Measured properties

When GdRh2 (MgCu2 type, Fd-3m, Z = 8) is measured, the unit cell volume is 426.1 Å³.